First-principles data

At the r2SCAN+rVV10 level, Tl$_{2}$GeTe$_{3}$ (Pnma) shows a mean Tl Bader volume of 29.9 Å3, a mean Ge Bader volume of 19.7 Å3 and a mean Te Bader volume of 38.2 Å3.
At the DFT-r2SCAN level, BaAl$_{2}$TiO$_{6}$ (C2/c) shows a mean Ba Bader volume of 24.8 Å3, a mean Al Bader volume of 3.5 Å3, a mean Ti Bader volume of 8.5 Å3 and a mean O Bader volume of 16.6 Å3.
According to DFT-r2SCAN, TaCo$_{4}$Al$_{3}$ (I4/mmm) has a mean Ta Bader volume of 13.1 Å3, a mean Co Bader volume of 16.8 Å3 and a mean Al Bader volume of 5.7 Å3.
According to DFT-r2SCAN, Rb$_{2}$KTl$_{3}$F$_{6}$ (C2/m) has a mean Rb Bader volume of 25.4 Å3, a mean K Bader volume of 19.4 Å3, a mean Tl Bader volume of 29.2 Å3 and a mean F Bader volume of 16.6 Å3.